Q: What does r2SCAN+rVV10 give for ZrY₂K₂S₆ (C2/m)?
A: The EFG Vzz (K) is -1.79 ×10²¹ V/m², the K-site field-gradient asymmetry parameter is 0.12, the magnitude of CQ(K) is 2.60 MHz, the highest zero-field quadrupole resonance frequency of the K nuclei is 1.31 MHz, the EFG Vzz (Y) is 1.92 ×10²¹ V/m² and the Y-site field-gradient asymmetry parameter is 0.16.